Calculated properties

Within r²SCAN+rVV10, Sc2Si2O7(010) (C2/m) covered by Mo5Si3(100) (I4/mcm) is found to have a shortest interfacial contact distance of 2.05 Å and an interfacial dipole of 1.34 eV.
PbO(100) (Pbcm) covered by Al(111) (Fm-3m) was studied in r²SCAN+rVV10, where its shortest interfacial contact distance equals 3.31 Å and its interfacial dipole equals 0.562 eV.
Bi2O2Se(103) (I4/mmm) covered by TaSe3(001) (P21/m) was studied in r²SCAN+rVV10, where its shortest interfacial contact distance equals 2.45 Å.
Bi4Si3O12(100) (I-43d) covered by Mo(100) (Im-3m) was studied in r²SCAN+rVV10, where its shortest interfacial contact distance equals 2.01 Å and its interfacial dipole equals -0.686 eV.
Within r²SCAN+rVV10, PtO2(110) (Pnnm) covered by Na(100) (Im-3m) is found to have a shortest interfacial contact distance of 2.17 Å and an interfacial dipole of -4.70 eV.
Within r²SCAN+rVV10, NaErS2(10-14) (R-3m) covered by SiO2(001) (P41212) is found to have a shortest interfacial contact distance of 2.11 Å.
Fm-3m Ag(111) on P212121 ZnO2H2(001) was studied in r²SCAN+rVV10, where its shortest interfacial contact distance equals 2.24 Å and its interfacial dipole equals -0.992 eV.
Within r²SCAN+rVV10, P-3m1 Ag2F(01-11) on P-1 Te3SeO8(001) is found to have a shortest interfacial contact distance of 2.45 Å and an interfacial dipole of 0.57 eV.
Cu2ZnSnS4(100) (I-4) covered by LaBi(100) (Fm-3m) was studied in r²SCAN+rVV10, where its shortest interfacial contact distance equals 2.67 Å and its interfacial dipole equals -0.84 eV.
Within r²SCAN+rVV10, P-62m TaN(11-20) on P212121 BaGeO3(001) is found to have a shortest interfacial contact distance of 2.29 Å.
Fm-3m DyH2(111) on Fm-3m SrO(100) was studied in r²SCAN+rVV10, where its shortest interfacial contact distance equals 2.22 Å and its interfacial dipole equals 1.74 eV.
La2Hf2O7(110) (Fd-3m) covered by Au(111) (Fm-3m) was studied in r²SCAN+rVV10, where its shortest interfacial contact distance equals 2.21 Å and its interfacial dipole equals 1.39 eV.
Within r²SCAN+rVV10, GeO2(101) (P42/mnm) covered by SrCaSn(001) (Pnma) is found to have a shortest interfacial contact distance of 2.17 Å.
MgO2H2(0001) (P-3m1) covered by TaN(100) (Fm-3m) was studied in r²SCAN+rVV10, where its shortest interfacial contact distance equals 1.95 Å and its interfacial dipole equals 1.33 eV.
Within r²SCAN+rVV10, P63/mmc Zr(0001) on Im-3 IrAs3(110) is found to have a shortest interfacial contact distance of 2.60 Å and an interfacial dipole of -0.246 eV.
Cu2ZnGeS4(110) (I-42m) covered by TiN(100) (Fm-3m) was studied in r²SCAN+rVV10, where its shortest interfacial contact distance equals 1.94 Å and its interfacial dipole equals -1.65 eV.
AlInAs2(001) (P-4m2) [zincblende (100)] covered by InAs(100) (F-43m), fit 4 was studied in r²SCAN+rVV10, where its shortest interfacial contact distance equals 2.47 Å.
Within r²SCAN+rVV10, Fdd2 Y3Ge5(011) on Cm InGa3N4(010) [wurtzite (11-20)] is found to have a shortest interfacial contact distance of 1.95 Å and an interfacial dipole of -0.03 eV.
BaBiO3(010) (C2/m) covered by Y5Ge3(10-10) (P63/mcm) was studied in r²SCAN+rVV10, where its shortest interfacial contact distance equals 2.13 Å and its interfacial dipole equals -1.07 eV.
Within r²SCAN+rVV10, CaAgAs(10-10) (P-62m) covered by TaN(100) (Fm-3m) is found to have a shortest interfacial contact distance of 2.67 Å and an interfacial dipole of -0.67 eV.
Within r²SCAN+rVV10, Y2MoO6(010) (C2/c) covered by Ni3B(011) (Pnma) is found to have a shortest interfacial contact distance of 1.81 Å and an interfacial dipole of -0.04 eV.
Ta2O5(100) (C2/c) covered by PtCoO2(0001) (R-3m) was studied in r²SCAN+rVV10, where its shortest interfacial contact distance equals 2.00 Å and its interfacial dipole equals -0.82 eV.
Within r²SCAN+rVV10, Pnma Ni2Si(001) on F-43m ZnTe(110) is found to have a shortest interfacial contact distance of 2.40 Å and an interfacial dipole of 0.25 eV.
Within r²SCAN+rVV10, I4/mmm NbPd3(001) on I4/mmm Nd2O2Te(102) is found to have a shortest interfacial contact distance of 1.97 Å and an interfacial dipole of 2.17 eV.
BaTiO3(11-20) (R3m) covered by Pb2ZrTiO6(100) (I4mm) [perovskite (110)] was studied in r²SCAN+rVV10, where its shortest interfacial contact distance equals 1.97 Å.
Within r²SCAN+rVV10, Im-3m Fe(110) on P21/c La2SiO5(100) is found to have a shortest interfacial contact distance of 2.01 Å and an interfacial dipole of 3.05 eV.
Within r²SCAN+rVV10, LiRhO2(0001) (R-3m) covered by NiSi(001) (Pnma) is found to have a shortest interfacial contact distance of 1.72 Å and an interfacial dipole of 3.24 eV.
AlAs(100) (F-43m) covered by MgSiAs2(001) (I-42d), fit 2 was studied in r²SCAN+rVV10, where its shortest interfacial contact distance equals 2.36 Å.
Within r²SCAN+rVV10, Pm-3n W(111) on P63/mmc GaS(0001) is found to have a shortest interfacial contact distance of 2.43 Å and an interfacial dipole of 0.03 eV.
AuI(001) (P42/ncm) covered by Cu(111) (Fm-3m) was studied in r²SCAN+rVV10, where its shortest interfacial contact distance equals 2.86 Å and its interfacial dipole equals 0.737 eV.
NaInS2(10-14) (R-3m) covered by C(0001) (P63/mmc) was studied in r²SCAN+rVV10, where its shortest interfacial contact distance equals 3.48 Å and its interfacial dipole equals -0.34 eV.
NaH(100) (Fm-3m) covered by SiTe2(01-11) (P-3m1) was studied in r²SCAN+rVV10, where its shortest interfacial contact distance equals 3.25 Å and its interfacial dipole equals 0.202 eV.